* Ca₂Bi₃ (space group Pnna, no. 52): r2SCAN+rVV10 cell volume 637.0 Å³, number of atoms in the cell 20
* Hf2B2C (space group P63/mmc): r2SCAN conventional cell volume 109.5 Å³, number of atoms in the cell 10, volume per atom 10.95 Å³